Computed values

| compound | space group | method | bulk modulus K [GPa] |
|---|---|---|---|
| FrLuSe2 | P63/mmc | PET-MAD-S 1.6 (machine-learned potential) | 34 |
| trigonal NiCuAl | P3m1, trigonal | r²SCAN | 170 |
| hexagonal Fe3Ga5O12 | P-6m2, hexagonal | r²SCAN | 204 |
| orthorhombic LaAuZn2Si | Imm2, orthorhombic | r²SCAN | 97 |